Calculated properties

formula & space group & functional & remark & result \\
\hline
Ti2GeN & #194 & r2SCAN & - & abs(CQ) for Ge 92.1 MHz; highest nuclear quadrupole resonance frequency of germanium 15.3 MHz; electric field gradient Vzz at N 0.14 ×10²¹ V/m²; N-site field-gradient asymmetry parameter 0.00; abs(CQ) for N 0.068 MHz; highest nuclear quadrupole resonance frequency of nitrogen 0.051 MHz \\
Sc2Ge & #129 & r2SCAN & - & electric field gradient Vzz at Ge -0.70 ×10²¹ V/m²; Ge-site field-gradient asymmetry parameter 0.00; abs(CQ) for Ge 3.31 MHz; highest nuclear quadrupole resonance frequency of germanium 0.551 MHz \\
LuNi2SiH & #63 & r2SCAN & - & interband contribution to ε2 at 0.5 eV 17; interband contribution to ε2 at 0.75 eV 11; interband contribution to ε2 at 1 eV 12; interband contribution to ε2 at 1.25 eV 17; interband contribution to ε2 at 1.5 eV 16; interband contribution to ε2 at 2 eV 15 \\
Hg5Se2Te3 & R3m & Stillinger-Weber (force field) & - & Hill-averaged shear modulus GH 15.73 GPa; Young's modulus E in the Hill approximation 42.32 GPa; elastic tensor component C11 68.71 GPa; elastic tensor component C12 35.46 GPa; elastic tensor component C13 32.75 GPa; elastic tensor component C33 71.09 GPa \\
C6H8N2O2Se & P21/c & r2SCAN+D3(BJ) & - & electron band mass 1.40 m₀ \\
Na2PtO2(001) (Immm)/RbPrSe2(0001) (R-3m) interface, coincidence cell 3 & - & r2SCAN+rVV10 with HSE06 band edges & 4f levels left out & valence band lineup (Na2PtO2 measured from RbPrSe2) 0.501 eV; conduction band lineup (Na2PtO2 measured from RbPrSe2) 1.17 eV \\
LaAtCl2 & #11 & r2SCAN+rVV10 & - & electron effective mass along a direction 7° from [101] 25 m₀; me*[010] 38 m₀; [10−1]-direction electron mass 44 m₀ \\
Ti2RuAl & #71 & r2SCAN & - & electron-phonon coupling constant λ 0.501; electron mean free path λ (300 K) 3.889 nm \\
BaMgBiH & #156 & MACE-MPA-0 (machine-learned potential) & - & atomic volume 27.4 Å³ per atom \\
FeNiSi & #189 & r2SCAN & - & heat of formation -0.35 eV atom⁻¹ \\
Li2SnF6 & P-31m & r2SCAN & - & computed band gap Eg 6.32 eV \\
Sc2InSb & I-4m2 & r2SCAN & - & computed band gap Eg 0.00 eV \\
Ge(111) (Fd-3m)/SnS(100) (Pnma) interface & - & r2SCAN+rVV10 with HSE06 band edges & - & valence band lineup (Ge measured from SnS) 0.683 eV; conduction band lineup (Ge measured from SnS) 0.125 eV \\
Sc2Pd3Al & #164 & r2SCAN & - & average QTAIM atomic volume of Sc 10.3 Å³; average QTAIM atomic volume of Pd 22.9 Å³; average QTAIM atomic volume of Al 10.4 Å³ \\
filled skutterudite LaOs4P12 & #204 & r2SCAN & - & L* (CIELAB colour) 72; a* 1; b* coordinate in CIELAB colour space -1; chroma (C*ab) 2 \\
HfFeIrAl & #216 & PBEsol & - & frequency of the lowest Γ-point optical mode (negative values denote imaginary frequencies) 184.0 cm-1 \\